Task: estimate the r2SCAN+rVV10 result for CsTe4 [P21/c].
Answer: unit cell volume 818.2 Å³ and number of formula units Z 4

Q: What does GGA-PBEsol give for Co3Pt [Pm-3m]?
A: The unit-cell volume (Z = 1) is 46.86 Å³ and the volume per atom is 11.71 Å³.